At the r2SCAN level, ScW (space group P4/nmm, No. 129) shows a scandium 3d occupation number per atom of 1.8, a scandium 3d band centre (filled states only, Fermi level at zero) of -1.30 eV, a tungsten 5d occupation number per atom of 5.1 and a tungsten 5d band centre (filled states only, Fermi level at zero) of -2.11 eV.
At the r²SCAN+rVV10 level, C23H22O5 (space group P1, No. 1) shows a carbon 2p occupation number per atom of 2.8, a centroid of the occupied C 2p PDOS (E_VBM = 0) of -4.89 eV, a hydrogen 1s occupation number per atom of 0.7, a centroid of the occupied H 1s PDOS (E_VBM = 0) of -5.35 eV, an oxygen 2p occupation number per atom of 4.5 and a centroid of the occupied O 2p PDOS (E_VBM = 0) of -4.04 eV.
According to r²SCAN+rVV10, C12H8N2NaO8P (space group P-1, No. 2) has a nitrogen 2p occupation number per atom of 1.9, a centroid of the occupied N 2p PDOS (E_VBM = 0) of -7.60 eV, a hydrogen 1s occupation number per atom of 0.7 and a centroid of the occupied H 1s PDOS (E_VBM = 0) of -5.57 eV.
At the r2SCAN level, La6O12Sb4Se3 (space group Fd-3m, No. 227) shows a lanthanum 5d occupation number per atom of 1.2, a centroid of the occupied La 5d PDOS (E_VBM = 0) of -4.54 eV, a lanthanum 4f occupation number per atom of 0.2, a centroid of the occupied La 4f PDOS (E_VBM = 0) of -3.74 eV, an antimony 5s occupation number per atom of 1.5 and a centroid of the occupied Sb 5s PDOS (E_VBM = 0) of -7.84 eV.
At the r²SCAN+rVV10 level, Tl3Pb2UTe6 (space group C2/m) shows a thallium 6s occupation number per atom of 1.9, a centroid of the occupied Tl 6s PDOS (E_VBM = 0) of -4.59 eV, a thallium 6p occupation number per atom of 1.1, a lead 6s occupation number per atom of 1.9, a centroid of the occupied Pb 6s PDOS (E_VBM = 0) of -7.26 eV and a lead 6p occupation number per atom of 1.8.
According to r2SCAN, P3Pt7ScY2 (space group I-4m2, No. 119) has a phosphorus 3p occupation number per atom of 3.7 and a phosphorus 3p band centre (filled states only, Fermi level at zero) of -5.52 eV.
According to r²SCAN+U, Ni(VO)2(PO4)2 (space group P21/c) has a nickel 3d occupation number per atom of 8.2, a centroid of the occupied Ni 3d PDOS (E_VBM = 0) of -3.53 eV, a vanadium 3d occupation number per atom of 2.9, a centroid of the occupied V 3d PDOS (E_VBM = 0) of -3.51 eV, a phosphorus 3p occupation number per atom of 1.0 and a centroid of the occupied P 3p PDOS (E_VBM = 0) of -6.42 eV.
At the r²SCAN+rVV10 level, AsCdCsS3 (space group P21/c, No. 14) shows an arsenic 4p occupation number per atom of 2.9, a sulfur 3p occupation number per atom of 4.8 and a centroid of the occupied S 3p PDOS (E_VBM = 0) of -1.80 eV.
According to r²SCAN+U, CoFeCrO4 (space group Imma) has a cobalt 3d occupation number per atom of 7.2, a centroid of the occupied Co 3d PDOS (E_VBM = 0) of -2.70 eV, an iron 3d occupation number per atom of 5.8, a centroid of the occupied Fe 3d PDOS (E_VBM = 0) of -5.92 eV, a chromium 3d occupation number per atom of 4.1 and a centroid of the occupied Cr 3d PDOS (E_VBM = 0) of -2.51 eV.
At the r2SCAN level, CaCeF8K2 (space group I-4m2, No. 119) shows a potassium 3p occupation number per atom of 6.0, a centroid of the occupied K 3p PDOS (E_VBM = 0) of -8.72 eV, a cerium 5d occupation number per atom of 1.1, a centroid of the occupied Ce 5d PDOS (E_VBM = 0) of -2.21 eV, a cerium 4f occupation number per atom of 0.8 and a centroid of the occupied Ce 4f PDOS (E_VBM = 0) of -1.11 eV.
At the r²SCAN+U level, K4O12Pu3Zn (space group Im-3m, No. 229) shows a potassium 3p occupation number per atom of 6.0, a centroid of the occupied K 3p PDOS (E_VBM = 0) of -12.06 eV, a zinc 3d occupation number per atom of 10, a centroid of the occupied Zn 3d PDOS (E_VBM = 0) of -5.68 eV, a plutonium 6d occupation number per atom of 1.6 and a centroid of the occupied Pu 6d PDOS (E_VBM = 0) of -3.54 eV.
According to r²SCAN+U+rVV10, CoBr2·6H2O (space group C2/m) has a bromine 4p occupation number per atom of 5.6 and a centroid of the occupied Br 4p PDOS (E_VBM = 0) of -0.95 eV.
According to r2SCAN, Sc2SeTe (space group R-3m, No. 166) has a scandium 3d occupation number per atom of 2.0, a scandium 3d band centre (filled states only, Fermi level at zero) of -2.90 eV, a tellurium 5s occupation number per atom of 1.7, a tellurium 5s band centre (filled states only, Fermi level at zero) of -12.58 eV, a tellurium 5p occupation number per atom of 4.7 and a tellurium 5p band centre (filled states only, Fermi level at zero) of -4.15 eV.
At the r2SCAN level, Cr5Ge2Mo (space group P-4m2, No. 115) shows a germanium 4p occupation number per atom of 3.0 and a germanium 4p band centre (filled states only, Fermi level at zero) of -4.48 eV.
At the r²SCAN+rVV10 level, Na2Cd2Se2S (space group C2/m) shows a cadmium 4d occupation number per atom of 10, a centroid of the occupied Cd 4d PDOS (E_VBM = 0) of -7.86 eV, a selenium 4p occupation number per atom of 5.2, a centroid of the occupied Se 4p PDOS (E_VBM = 0) of -1.64 eV, a sulfur 3p occupation number per atom of 5.3 and a centroid of the occupied S 3p PDOS (E_VBM = 0) of -1.50 eV.
At the r²SCAN+rVV10 level, C7H9LiO9S (space group P-1, No. 2) shows a sulfur 3p occupation number per atom of 1.4 and a centroid of the occupied S 3p PDOS (E_VBM = 0) of -7.49 eV.
According to r²SCAN+rVV10, C8H20F4O4Te (space group P21, No. 4) has a tellurium 5s occupation number per atom of 1.6, a centroid of the occupied Te 5s PDOS (E_VBM = 0) of -8.35 eV, a tellurium 5p occupation number per atom of 1.5, a centroid of the occupied Te 5p PDOS (E_VBM = 0) of -5.24 eV, a fluorine 2p occupation number per atom of 5.6 and a centroid of the occupied F 2p PDOS (E_VBM = 0) of -3.75 eV.
According to r2SCAN, P4Sn (space group P21/c, No. 14) has a tin 5s occupation number per atom of 1.8, a tin 5s band centre (filled states only, Fermi level at zero) of -6.69 eV, a tin 5p occupation number per atom of 1.9, a tin 5p band centre (filled states only, Fermi level at zero) of -4.73 eV, a phosphorus 3p occupation number per atom of 3.4 and a phosphorus 3p band centre (filled states only, Fermi level at zero) of -5.21 eV.
At the r2SCAN level, BaGa2MgRh (space group P4/mmm, No. 123) shows a gallium 4p occupation number per atom of 2.4 and a gallium 4p band centre (filled states only, Fermi level at zero) of -2.47 eV.
At the r2SCAN level, Ge2PdZr2 (space group P4/mbm, No. 127) shows a germanium 4p occupation number per atom of 2.9 and a germanium 4p band centre (filled states only, Fermi level at zero) of -3.78 eV.
At the r2SCAN level, InSb3Ti2 (space group P-4m2, No. 115) shows a titanium 3d occupation number per atom of 3.0, a titanium 3d band centre (filled states only, Fermi level at zero) of -1.48 eV, an indium 5s occupation number per atom of 1.2, an indium 5s band centre (filled states only, Fermi level at zero) of -6.18 eV, an indium 5p occupation number per atom of 2.2 and an antimony 5s occupation number per atom of 1.6.
At the r2SCAN level, Al2SZr4 (space group C2/m, No. 12) shows a zirconium 4d occupation number per atom of 3.1, a zirconium 4d band centre (filled states only, Fermi level at zero) of -1.74 eV, an aluminum 3p occupation number per atom of 2.4, an aluminum 3p band centre (filled states only, Fermi level at zero) of -2.06 eV, a sulfur 3p occupation number per atom of 4.3 and a sulfur 3p band centre (filled states only, Fermi level at zero) of -5.88 eV.
At the r2SCAN level, GdNi (space group Cmcm, No. 63) shows a gadolinium 5d occupation number per atom of 2.2, a gadolinium 5d band centre (filled states only, Fermi level at zero) of -2.09 eV, a gadolinium 4f occupation number per atom of 7.0, a gadolinium 4f band centre (filled states only, Fermi level at zero) of -5.16 eV, a nickel 3d occupation number per atom of 8.9 and a nickel 3d band centre (filled states only, Fermi level at zero) of -1.88 eV.
At the r2SCAN level, CoIrPt6 (space group I4/mmm) shows a cobalt 3d occupation number per atom of 7.5, a cobalt 3d band centre (filled states only, Fermi level at zero) of -3.06 eV, an iridium 5d occupation number per atom of 7.9, an iridium 5d band centre (filled states only, Fermi level at zero) of -3.40 eV, a platinum 5d occupation number per atom of 8.9 and a platinum 5d band centre (filled states only, Fermi level at zero) of -3.59 eV.